Computed values

| compound | space group | case | method | remark | result |
|---|---|---|---|---|---|
| Ag3NbS2TeSe | Cm | +2% biaxial strain in the (001) plane | HSE06 | - | calculated bandgap energy 2.04 eV |
| NaAgZnCdIn2S6 | Pm | - | LDA | doubtful: it includes the strain energy of another functional's geometry | formation energy referenced to the Pm phases of NaAgCd2In2S6 and NaAgZn2In2S6 1.367 meV/atom |
| MnGa4O8 | C2/m | at 300 K | r²SCAN+U | - | median group velocity of heat-carrying phonons along the direction of highest thermal conductivity 2.9 km s⁻¹; median relaxation time of heat-carrying phonons along the highest-κ direction 9.6 ps |
| Br6 K2 Na1 Pu1 | #14 | - | r²SCAN+rVV10 | - | E_f -1.94 eV/atom |